compound; space group; case; functional; remark; result
monoclinic N1 O1 P1; Cc; (001) in-plane biaxial strain of +2%; vdW-DF3-opt2; -; "strain energy per atom 2.067 meV atom⁻¹; average in-plane stress (tensile positive) 1.439 GPa"
monoclinic Co1 Cu11; C2/m; (010) in-plane biaxial strain of +3%; MEAM (force field); -; "strain energy per atom 15.94 meV atom⁻¹; average in-plane stress (tensile positive) 7.003 GPa"
spinel Mg2SiO4; -; (110) in-plane biaxial strain of +1%; r2SCAN+D4; -; "strain energy per atom 2.398 meV atom⁻¹; average in-plane stress (tensile positive) 4.080 GPa"
fergusonite LaNbO4; -; uniaxially strained by +0.8% along [001]; DFT (PBEsol); -; "strain energy per atom 0.371 meV atom⁻¹; applied uniaxial stress (σ > 0 for tension) 1.088 GPa"
monoclinic Ga1 In1 S1 Te1; Pm; (001) in-plane biaxial strain of -1%; DFT-LDA; -; "strain energy per atom 0.837 meV atom⁻¹; average in-plane stress (tensile positive) -0.536 GPa"
rhombohedral O1 Tl2; R-3m; uniaxially strained by -0.75% along [11-20]; PET-MAD-S 1.6+D3(BJ) (machine-learned potential); -; "strain energy per atom 0.159 meV atom⁻¹; applied uniaxial stress (σ > 0 for tension) -0.331 GPa"
SrCu2O2; I41/amd; +2% uniaxial strain along [001], other dimensions held; rigid-ion Morse (force field); doubtful: it relaxed to a cell whose proportions differ from the given one's by over 8%; "strain energy per atom 3.118 meV atom⁻¹; applied uniaxial stress (σ > 0 for tension) 3.477 GPa"
tetragonal Ag1 Cl4 Cs5; I4/mmm; uniaxially strained by +0.8% along [001]; r2SCAN meta-GGA; -; "strain energy per atom 0.238 meV atom⁻¹; applied uniaxial stress (σ > 0 for tension) 0.209 GPa"
orthorhombic C2 Cu1 N3; Cmcm; (001) in-plane biaxial strain of +2%; vdW-DF3-opt1; doubtful: it relaxed to a cell whose proportions differ from the given one's by over 8%; "strain energy per atom 0.190 meV atom⁻¹; average in-plane stress (tensile positive) 0.566 GPa"
In3GaTe2Se2; R3m; -2.4% biaxial strain in the (0001) plane; r2SCAN+D3(BJ); -; "strain energy per atom 9.142 meV atom⁻¹; average in-plane stress (tensile positive) -2.020 GPa"
rhombohedral As4 B1 Ga2 In1; R3m; (0001) in-plane biaxial strain of -0.8%; GFN1-xTB (tight binding); -; "strain energy per atom 0.986 meV atom⁻¹; average in-plane stress (tensile positive) -0.988 GPa"
rhombohedral Al4 As4 In1 P1; R3m; (0001) in-plane biaxial strain of +2%; GFN1-xTB (tight binding); -; "strain energy per atom 6.214 meV atom⁻¹; average in-plane stress (tensile positive) 2.163 GPa"
rhombohedral Al3 Ga2 N5; R3m; (0001) in-plane biaxial strain of -3.6%; PET-OMAD-S (machine-learned potential); -; "strain energy per atom 41.59 meV atom⁻¹; average in-plane stress (tensile positive) -18.06 GPa"
triclinic Nb3 P8 Ta1; P1; (001) in-plane biaxial strain of +3.6%; DFT (PBEsol); -; "strain energy per atom 37.28 meV atom⁻¹; average in-plane stress (tensile positive) 9.840 GPa"
tetragonal As1 B2 P1; P-4m2; [100] axis strained by -3.6%, remaining dimensions unchanged; DFT (PBEsol); -; "strain energy per atom 19.77 meV atom⁻¹; applied uniaxial stress (σ > 0 for tension) -14.56 GPa"
monoclinic Co4 Ni1 Rh3; Pm; applied [100]–[010] shear of +2.25%; SevenNet-l3i5 (machine-learned potential); -; "strain energy per atom 1.535 meV atom⁻¹; shear stress τ 1.782 GPa"
hexagonal Te1 Zn1; P6_422; applied [0001]–[1-100] shear of +4.5%; bond-order (force field); doubtful: it relaxed to a cell whose proportions differ from the given one's by over 8%; "strain energy per atom 4.075 meV atom⁻¹; shear stress τ 1.185 GPa"
orthorhombic CsPbBr3; -; uniaxially strained by -2.4% along [100]; r2SCAN meta-GGA; -; "strain energy per atom 0.948 meV atom⁻¹; applied uniaxial stress (σ > 0 for tension) -0.336 GPa"
trigonal Ga2 Mg3 Pd4; P-3m1; (0001) in-plane biaxial strain of -2.4%; SOGGA; doubtful; strain energy per atom 14.94 meV atom⁻¹
trigonal Mg1 S2 Zn1; P3m1; uniaxially strained by +3% along [1-100]; PBEsol+U; -; "strain energy per atom 3.794 meV atom⁻¹; applied uniaxial stress (σ > 0 for tension) 2.074 GPa"
MgZnHgO3; P2/m; -1% uniaxial strain along [001]; DFT (PBEsol); -; "strain energy per atom 0.338 meV atom⁻¹; applied uniaxial stress (σ > 0 for tension) -0.876 GPa"
tetragonal Al1 Ga2 N1 P2; I-4m2; uniaxially strained by -3% along [001]; MS-PBEl; -; "strain energy per atom 5.792 meV atom⁻¹; applied uniaxial stress (σ > 0 for tension) -3.634 GPa"
15R-SiC; -; [11-20] axis strained by +1.6%, remaining dimensions unchanged; non-SCC DFTB (tight binding); -; "strain energy per atom 3.642 meV atom⁻¹; applied uniaxial stress (σ > 0 for tension) 6.671 GPa"
tetragonal Ag1 Cu1 Se4 Si1 Zn1; I-4; (100) in-plane biaxial strain of +1%; DFT-LDA; -; "strain energy per atom 1.014 meV atom⁻¹; average in-plane stress (tensile positive) 0.748 GPa"